Ta5Ga2Sn (space group #140) | r2SCAN meta-GGA | interband ε2 (0.5 eV): 41 | interband ε2 (0.75 eV): 30 | interband ε2 (1 eV): 33 | interband ε2 (1.25 eV): 29 | interband ε2 (1.5 eV): 26 | interband ε2 (2 eV): 17
Sc2PdPt8Bi (space group #139), pair in the far arrangement | HISS (remark: doubtful: it includes the strain energy of another functional's geometry) | interaction energy of the pair (negative for attraction): -0.056 eV
VWCr2 (space group P-3m1) | r2SCAN meta-GGA | largest atomic moment: 2.62 μB | magnetisation: 0.00 T | size of the spin polarisation at Fermi level: 0.00 %
FeScO3 (space group #194) | r2SCAN+U, by a search for non-collinear orders | net moment with spins free to turn: 0.00 μB per formula unit
β-calcium nitride, electron carriers | HSE06 with spin–orbit coupling | Seebeck coefficient at 600 K (doping 1e+18 per cm³): -426 μV/K | Seebeck coefficient at 600 K (doping 1e+19 per cm³): -234 μV/K | Seebeck coefficient at 600 K (doping 1e+20 per cm³): -83 μV/K
AgGa5Se4S4 (space group #111) | HSE06 with spin–orbit coupling | undoped Seebeck coefficient (a, 900 K): -296 μV/K | undoped Seebeck coefficient (c, 900 K): -899 μV/K
C2H8FN4O4P (space group Cc), at 4.5 GPa | HSE06+BSE | binding energy of the lowest direct exciton: 2.457 eV | energy of the lowest bright exciton: 5.141 eV | refractive index at 589 nm with excitons: 1.747
yttrium pentaphosphide (YP5) (space group #11), neutral vacancy on the phosphorus sublattice, phosphorus-rich environment, lattice site 4f at (x, y, z) = (0.29, 0.53, 0.4) | r2SCAN meta-GGA | unrelaxed formation energy: 2.31 eV
sodium hydrogen sulfide (NaHS) (space group #5) | HSEsol | computed band gap: 4.14 eV
KMnSn2Cl8 (space group #2) | HSE06 hybrid DFT | computed band gap: 1.50 eV
Ag2MgGeS4 (space group Pmn21) | r2SCAN meta-GGA (remark: signs depend on the cell's orientation) | Pockels coefficient (r33): -2.79 pm/V | Pockels coefficient (r23): 1.64 pm/V | Pockels coefficient (r42): 1.14 pm/V | Pockels coefficient (r51): 0.81 pm/V | Pockels coefficient (r13): 0.00 pm/V
CaMg2Pd (space group #63) | derived from r2SCAN and from the RPA on formation and cohesion (on r2SCAN's orbitals) | disagreement between the RPA's formation energy and the functional's: 0.02 eV per atom
Na2AgSnCl6 (space group R3) | r2SCAN+rVV10 | interband ε2 (3 eV): 0.41 | interband ε2 (5 eV): 1.0
PbLa2Br2 (space group R-3m) | r2SCAN+rVV10 shifted to the HSE06 gap | refractive index at long wavelengths: 3.47 | electronic permittivity: 12.0 | refractive index at 589 nm: 2.79 | birefringence at long wavelengths: 0.815 | birefringence at 589 nm: 1.503 | onset of direct absorption at 1 per μm: 0.83 eV
Ti3GeO8 (space group #21), vacancy on the oxygen sublattice, Wyckoff position 4h (0, 0.3, 0.5), at the chemical potential limit most favourable to the defect | r2SCAN with HSE06 band edges (remark: further charges may be stable) | formation energy with Fermi level in mid gap: -0.92 eV
YRhO3(100) (space group #62), outermost layer 2 O, subsurface Y | r2SCAN meta-GGA | filled surface states above valence top: 0.13 eV | empty surface states below conduction bottom: 0.54 eV | tensile surface stress averaged over directions: 0.7 N/m